DFT results

Crystal, Space group, Functional, Remark, Result
CaRhAl, "Pnma, No. 62", DFT (r2SCAN), "metallic, and in good metals electrons carry most of the heat", B/G ratio 2.87; v_l 5.01 km/s; shear-wave speed c_s 2.44 km/s; mean sound velocity v_m 2.74 km/s; T_Debye 304 K; lower limit of lattice thermal conductivity 0.76 W/m·K
BiTaS4, "I4_1/a, No. 88", DFT (r2SCAN), doubtful, ε_∞ (isotropic average) 12.03; direction-averaged n(0) 3.468